Calculated properties

## Ba2NiF6 (P-3m1), (0001) surface, 9.0 Å film
hybrid DFT (HSE06) results
surface energy: 0.39 J m-2

## monoclinic YSc₂N₃ (C2/m), (131) face
DFT (r2SCAN) results
surface energy: 1.20 J m-2

## triclinic Y₂Zr₂O₇ (P1), (01-1) face
DFT (r2SCAN) results
surface energy: 1.03 J m-2

## La4Ir (Pbcm), (103) surface
DFT-PBEsol results
surface energy: 0.83 J m-2

## hexagonal HfPtAl (P-62m), (10-11) face
DFT (r2SCAN) results
surface energy: 2.01 J m-2

## Sc2Mo3Ge4 (Pnma), (001) surface, ending in half a plane of Mo over 2 Ge, Ge, Mo2Ge, 2 Sc, 2 Sc, Mo2Ge, Ge, 2 Ge, 2 Mo and 2 Ge
DFT (r2SCAN) results
surface energy: 1.93 J m-2

## Tl2MgSe2 (R-3m), (0001) surface
r2SCAN+rVV10 results
surface energy: 0.15 J m-2

## hexagonal LaCuIn (P-62m), (10-10) face, terminated by La over Cu
DFT (r2SCAN) results
surface energy: 1.12 J m-2

## monoclinic Sr₂₄MnNbW₆N₃₂ (Cm), (001) face, no spin
DFT (r2SCAN) results
surface energy: 0.75 J m-2

## orthorhombic Mn₈Ge (Fmmm), (001) face
DFT (r2SCAN) results
surface energy: 1.36 J m-2

## cubic In₂Ge (Fm-3m), (110) face, 4.8 Å film
DFT-PBEsol results
surface energy: 0.57 J m-2

## Sc4PtAu3 (Im-3m), (110) surface
DFT (r2SCAN) results
surface energy: 1.22 J m-2